DFT results

GeNb2GaSb2 (P-4m2)
functional: PBEsol+DMFT
linear specific heat coefficient γ: 5.154 mJ/(mol K²)